- (H₃O)I·2H₂O in Cc: r2SCAN+rVV10 computed lowest direct energy gap with spin–orbit effects 3.90 eV
- Fe2VO5 in C2/c: r2SCAN+U average volume per atom 10.3 A^3/atom
- SrCa₅Se₆ in C2/m: r2SCAN+rVV10 modulus of elasticity in shear 35.8 GPa, elastic modulus 87.5 GPa, Poisson's coefficient ν 0.22, ρ 3.97 g/cm³, bulk modulus B 52.4 GPa, universal elastic anisotropy (AU) 0.43
- non-crystalline (Si₀.₃Zr₀.₁₁Te₀.₅₉)O₂: r2SCAN with HSE06's shift (remark: a learned potential made the glass) computed optical band gap Eg from the Tauc plot 3.877 eV, optical constant n at 633 nm 1.975
- P63/mmc Ti(0001) on Pm-3m Ca3BiN(110): r2SCAN+rVV10 (remark: this method failed a lab check: work of separation) ideal work of separation 1.43 J m⁻²
- Sr₂Cu₂ZnO₂Se₂ in I4/mmm, hole-type charge carriers: r2SCAN+SOC (remark: The undoped crystal's own electrons and holes change the coefficient by 10 μV/K or more up to 10¹⁸ per cm³ at 900 K, and the second set's often at heavier doping and lower temperature too. Those values hang on the gap, and on giving electrons and holes the same relaxation time. r2SCAN usually makes a gap too narrow. HSE06 gives these bands a gap of 1.86 eV) Seebeck coefficient at 900 K and a carrier concentration of 1e+18 cm⁻³ 708 μV/K, Seebeck coefficient at 900 K and a carrier concentration of 1e+19 cm⁻³ 549 μV/K, Seebeck coefficient at 900 K and a carrier concentration of 1e+20 cm⁻³ 353 μV/K, Seebeck coefficient at 900 K and a carrier concentration of 1e+21 cm⁻³ 166 μV/K
- D019 Fe₃Sn, +2.4% biaxial strain in the (0001) plane: HSE06 computed bandgap 0.00 eV
- La2N2Se in C2/c, electrons: HSE06+SOC (PF/τ)_max (300 K) 20 ×10¹⁰ W/(m K² s), (PF/τ)_max (600 K) 52 ×10¹⁰ W/(m K² s), (PF/τ)_max (900 K) 75 ×10¹⁰ W/(m K² s)
- Ba₂Cu₂Ga in Immm: r2SCAN Cu quadrupolar coupling magnitude 22.7 MHz, highest-frequency Cu NQR line 12.0 MHz, electric field gradient Vzz at Ga 3.76 ×10²¹ V/m², electric field gradient asymmetry η at the gallium nucleus 0.93, Ga quadrupolar coupling magnitude 15.5 MHz, highest-frequency Ga NQR line 8.81 MHz
- K2PtRh2O6 in C2/m: r2SCAN+SOC bandgap (r2SCAN, SOC included) 1.75 eV
- Ti₄ZnGeC₂ in P6̄m2: r2SCAN ΔEf -0.76 eV per atom
- PtP₂O₆ in Pmna: r2SCAN+SOC spin-splitting energy ΔE (VB) 0.00 meV, linear-in-k valence-band spin-splitting parameter 0.00 eV Å, spin splitting ΔCB 0.00 meV, spin-splitting strength α in the conduction band 0.00 eV Å
- InCrF₃ in P1̄: r2SCAN+SOC MAE per unit volume 0.45 MJ/m³, magnetocrystalline energy 0.22 meV per magnetic atom
- Ti₃Tc in Immm, (0 1 1) slab: r2SCAN specific surface energy 2.25 J m⁻²
- tetragonal spinel CuCr₂O₄: r2SCAN+U energy above hull (E_hull) 15 meV/atom, ρ 5.40 g/cm³; vs expt.: density 5.4 g/cm³ (tetragonal spinel)
- monoclinic Li₂MnO₃: r2SCAN+U and HSE06 largest ωLO among the polar modes 746 cm^-1